First-principles data

compound; symmetry; theory; result
ZrTaSnSe6 (zirconium tantalum tin selenide); Cm; r²SCAN+D3(BJ); "volume of the conventional unit cell 449.0 Å³; number of atoms in the cell 18; volume per atom 24.95 Å³"
ScNb2C2 (scandium niobium carbide); R-3m; r²SCAN; "volume of the conventional unit cell (hexagonal axes) 203.4 Å³; number of atoms in the cell 15; volume per atom 13.56 Å³"